At the PBEsol level, NaC2Se2 [C2/m] shows a lowest q = 0 optical phonon frequency ν_opt (minus sign if imaginary) of 45.28 1/cm.
At the PBEsol level, Sr2Au4ZnAgAl4 [C2/m] (at 0.5 GPa) shows a lowest q = 0 optical phonon frequency ν_opt (minus sign if imaginary) of 43.94 1/cm.
At the r2SCAN level, Ba2MgS3 [P-3m1] (on the lattice of Sr2MgS3) shows a lowest q = 0 optical phonon frequency ν_opt (minus sign if imaginary) of 83.59 1/cm.
At the PBEsol level, TaNbMo2C3 [R3m] shows a lowest q = 0 optical phonon frequency ν_opt (minus sign if imaginary) of 82.98 1/cm, a phonon-limited basal-plane resistivity at 300 K of 39.05 μΩ·cm, an e-ph resistivity at 300 K (I ∥ c) of 75.37 μΩ·cm, a total EPC strength λ of 0.806 and an electronic mean free path ℓ at 300 K of 2.659 nm.
According to PBEsol, BaIrNiAs2 [I-4m2] has a lowest q = 0 optical phonon frequency ν_opt (minus sign if imaginary) of 80.79 1/cm.
At the MACE-MPA-0 (machine-learned potential) level, Rb3CuI2 [Immm] shows a lowest q = 0 optical phonon frequency ν_opt (minus sign if imaginary) of 30.33 1/cm.
According to SevenNet-0 (machine-learned potential), Ti2NiAu [P4mm] has a lowest q = 0 optical phonon frequency ν_opt (minus sign if imaginary) of 88.91 1/cm.
At the MEAM (force field) level, Co2FeNi3 [P4/mmm] shows a lowest q = 0 optical phonon frequency ν_opt (minus sign if imaginary) of 92.05 1/cm.